RPBE gives PtPdSi2 in Pmn2_1, #31 (remark: doubtful: it includes the strain energy of another functional's geometry) a formation enthalpy of -0.54 eV/atom. r2SCAN predicts that K2Si4O9 wadeite has a formation enthalpy of -2.86 eV/atom. Measurements on K2Si4O9 (phase not stated) find a formation enthalpy of -4315.8 kJ/mol (298 K). r2SCAN+D4 gives (C4H4N2)(C2N2S)2 in P-1 a formation enthalpy of 0.34 eV/atom. rev-vdW-DF2 gives YZrN in R-3m, #166 (no spin) a formation enthalpy of -1.23 eV/atom. r2SCAN+rVV10 predicts that GeSe in R-3m has a formation enthalpy of -0.24 eV/atom. Measurements on GeSe (Pnma) find a formation enthalpy of -0.261 eV/atom (298.15 K, fluorine combustion calorimetry). PBEsol gives CuAu-ordered In0.5Ga0.5P in P-4m2, #115 a formation enthalpy of -0.28 eV/atom. r2SCAN+U gives Tl2Ti2O5 in C2/c, #15 a formation enthalpy of -2.39 eV/atom. r2SCAN gives ThSnTe in P4/nmm a formation enthalpy of -1.13 eV/atom. LDA gives CoCu2Ga4 in P4/mmm, #123 a formation enthalpy of -0.14 eV/atom. PBEsol gives ordered Zr1.5Ti0.5Sb in P-4m2, #115 a formation enthalpy of -0.70 eV/atom. r2SCAN predicts that CsPt2Zn2 in I4/mmm, #139 has a formation enthalpy of -0.19 eV/atom. r2SCAN+U gives Fe3TiO6 in P1, #1 a formation enthalpy of -2.12 eV/atom.